Calculated properties

* tetragonal ZrTi4Pd5 [P4/mmm, No. 123]: DFT-r2SCAN D(EF) 0.81 per eV per atom
* LaAl11 [I41/amd]: DFT-r2SCAN D(EF) 0.46 per eV per atom